Formula & Symmetry & Case & Method & Result \\
\hline
Co₇Cu & R3̄m, No. 166 & iron atom occupying a cobalt lattice site (Fe_Co) (site 4 of 4), x_Fe = 14.3% & SCAN+rVV10 & density of states within about 0.4 eV of the Fermi level 0.684 states/eV per atom; spin polarisation near the Fermi level -60.92 %; net spin moment of the cell 13.49 μB; largest spin moment on one atom 2.773 μB \\
dinickel silicide (100) deposited on yttrium dititanate (100) & - & - & r2SCAN+rVV10 & shortest distance across 1.66 Å; interface dipole 0.85 eV \\